Computed values

HSE06 + SOC predicts that electrons in the conduction band of trigonal La$_3$Zn$_3$Ge$_2$SbO$_{14}$ (P321) has a thermopower S with 1e+18 carriers/cm³ at 600 K of -481 μV K⁻¹, a thermopower S with 1e+19 carriers/cm³ at 600 K of -286 μV K⁻¹ and a thermopower S with 1e+20 carriers/cm³ at 600 K of -116 μV K⁻¹. r2SCAN+rVV10 gives rhombohedral Ag$_{12}$SnTe$_7$ (R-3) an E$_f$ of 0.0 eV per atom. r²SCAN predicts that cubic LiNbOsAl (F-43m) has an average volume per atom of 15 Å^3/atom. r2SCAN and r2SCAN+rVV10 gives rhombohedral indium monosulfide (InS) (R-3m) a low-frequency dielectric constant of 9. HSE predicts that Ti$_\text{Ta}$ in tetragonal lutetium tantalate (LuTaO$_4$) (I4$_1$/a) has a (-/+) level relative to the valence band maximum of 1.12 eV, a (-/+) level's depth below the conduction band minimum of 4.89 eV, a (2-/-) level relative to the valence band maximum of 4.68 eV and a (2-/-) level's depth below the conduction band minimum of 1.33 eV. HSE06 + SOC predicts that Hg0.4375Cd0.5625S/CdS on CdS0.6875Se0.3125(001) has a conduction band offset (second layer relative to the first layer) of 0.521 eV, a valence band offset (first layer relative to the second layer) of 0.289 eV, a calculated bandgap of the first layer of 1.229 eV and a calculated bandgap of the second layer of 2.039 eV. r²SCAN predicts that Cu2SbAs (Amm2) has a ρ × λ (worst axis) of 40.5 ×10⁻¹⁶ Ω m². r2SCAN+rVV10 predicts that PaN(110) [Fm-3m]/GeTe(11-20) [R3m] has a minimum interfacial distance of 2.07 Å and an interface dipole (ID) of -2.12 eV. MACE-MPA-0 (machine-learned potential) predicts that Cd4SSe2Te (P4/mmm) has an E$_f$ of -0.4 eV per atom. r2SCAN+rVV10 predicts that monoclinic Rb$_2$AsHCl$_6$ (Cm) has an average QTAIM atomic volume of Rb of 28.0 Å^3, an average QTAIM atomic volume of As of 14.5 Å^3, an average QTAIM atomic volume of H of 2.6 Å^3 and an average QTAIM atomic volume of Cl of 31.3 Å^3. r2SCAN+U predicts that rhombohedral Na$_3$U$_4$O$_{12}$ (R-3) has an EFG tensor eigenvalue V$_{zz}$ for Na of 1.93 ×10²¹ V/m², an EFG asymmetry parameter η at the Na site of 0.13, a size of the Na NMR quadrupolar coupling C$_Q$ of 4.84 MHz and a max. NQR freq. (Na) of 2.43 MHz. r²SCAN predicts that Na3WN3 (Cc) has a compression modulus of 58 GPa. r²SCAN gives a substitutionally disordered alloy of Cu$_2$Hg$_{0.5}$Mn$_{0.5}$SiS$_4$ (Pmn2$_1$) a mean abs. μ$_{spin}$ in Mn spheres of 4.19 μ_B. r²SCAN predicts that In2Al2N3As (Pmm2) (on the lattice of Ga2Al2N3As) has a mean nearest-neighbour distance of 1.968 Å and an In-site bond distance averaged over the first neighbor shell of 2.083 Å. r2SCAN+rVV10 predicts that trigonal Bi$_2$Sn$_2$Te$_5$ (P-3m1) has a r2SCAN BTE mean free path Λ$_{50}$ at 50% thermal conductivity accumulation at 300 K of 10.8 nm and a four-phonon contribution to the total scattering rate of heat-carrying phonons at 300 K (BTE, r2SCAN) of 11.6 %. SevenNet-l3i5 (machine-learned potential) gives tetragonal ZrPbO$_4$ (I-4m2) a min. optical phonon freq. at Γ (imag. as negative) of 105.7 cm^-1.